Simulation summary

Within r²SCAN, SrY5Mg6 (space group Immm) is found to have an energy above hull of 34 meV/atom, a cohesive energy of 2.79 eV/atom, a states at Fermi level of 0.85 per eV per atom, an unenhanced Sommerfeld coefficient of 24.1 mJ/(mol K²) and a density of 3.23 g/cm³.